Crystal, Functional, Valence offset (film less substrate) [eV], Conduction offset (film less substrate) [eV]
cubic ZnS(110)/monoclinic Al2O3(100) stack, r²SCAN+rVV10 with HSE06 band edges, 1.47, -1.76